{"compound": "WB4", "space_group": "Immm", "method": "PBEsol", "cell volume V [Å³]": 84.55, "number of atoms in the cell": 10}
{"compound": "Pb13Cu2Pd11Zr13", "space_group": "R3", "method": "r2SCAN", "unit cell volume (hexagonal axes) [Å³]": 5160, "number of atoms in the cell": 234}